First-principles data

urea (CH4N2O) in P-421m, no. 113 by rVV10 -> unit cell volume (16 atoms) 141.8 Å³